{"formula": "MgCu4Sn-type LaMgNi4", "case": "La_Mg–Mg_La double antisite, charge: 0", "xc": "DFT (r2SCAN)", "energy to exchange two nearby atoms [eV]": 0.40}
{"formula": "double perovskite Sr2NiIrO6", "sg": "No. 14", "case": "Ir_Ni–Ni_Ir double antisite, charge: 0", "xc": "r2SCAN+U", "energy to exchange two nearby atoms [eV]": 2.84}